Simulation summary

Task: estimate the r2SCAN result for CaGe (calcium germanide) in Cmcm.
Answer: high-energy cut-off of the phonon spectrum 28 meV

Task: estimate the PBEsol with spin–orbit coupling result for SrIr2Ge2 (strontium iridium germanide) in I4/mmm.
Answer: high-energy cut-off of the phonon spectrum 31 meV

Task: estimate the PBEsol with spin–orbit coupling result for intermetallic SrIr2In2 in I4/mmm.
Answer: high-energy cut-off of the phonon spectrum 27 meV

Q: What does r2SCAN give for Pd6Sn2As in P-62m?
A: The high-energy cut-off of the phonon spectrum is 32 meV.

Q: What does r2SCAN give for Y3GaN in Pm-3m?
A: The high-energy cut-off of the phonon spectrum is 59 meV.

Q: What does PBEsol with spin–orbit coupling give for NiCuSb2 (nickel copper antimonide) in P-3m1?
A: The high-energy cut-off of the phonon spectrum is 31 meV.

Q: What does PBEsol with spin–orbit coupling give for Ta5Al3C (tantalum aluminum carbide) in P63/mcm?
A: The high-energy cut-off of the phonon spectrum is 90 meV.

Task: estimate the PBEsol with spin–orbit coupling result for intermetallic ZrAuGa in P-6m2.
Answer: high-energy cut-off of the phonon spectrum 31 meV

Q: What does PBEsol on HSE06 bands give for holes in the valence band of MgMoN2 (magnesium molybdenum nitride) in P63/mmc?
A: The high-energy cut-off of the phonon spectrum is 96 meV.

Q: What does r2SCAN give for intermetallic Mg3Ru2 in P4132?
A: The high-energy cut-off of the phonon spectrum is 45 meV.

Q: What does r2SCAN give for intermetallic CaPtIn2 in Cmcm?
A: The high-energy cut-off of the phonon spectrum is 25 meV.

Task: estimate the PBEsol with spin–orbit coupling result for copper germanium telluride in Imm2.
Answer: high-energy cut-off of the phonon spectrum 28 meV

Q: What does r2SCAN give for ε-tungsten hemicarbide?
A: The high-energy cut-off of the phonon spectrum is 92 meV.

Q: What does r2SCAN give for intermetallic Ba2Bi in I4/mmm?
A: The high-energy cut-off of the phonon spectrum is 13 meV.

Task: estimate the r2SCAN result for Ti2V3C4 in C2/m.
Answer: high-energy cut-off of the phonon spectrum 92 meV

Q: What does PBEsol on HSE06 bands give for conduction electrons in ScRhF6 (scandium rhodium fluoride) in R-3 (remark: The power factor isn't converged with the carriers' mesh of wavevectors; At their thermal speed the carriers would travel less than 0.5 nm between collisions, so transport in bands, which the calculation assumes, doesn't hold)?
A: The high-energy cut-off of the phonon spectrum is 83 meV.

Q: What does r2SCAN give for Sr2Ca2Mg in I4/mmm?
A: The high-energy cut-off of the phonon spectrum is 21 meV.

Q: What does r2SCAN give for Zr6CuBi2 in P-62m?
A: The high-energy cut-off of the phonon spectrum is 31 meV.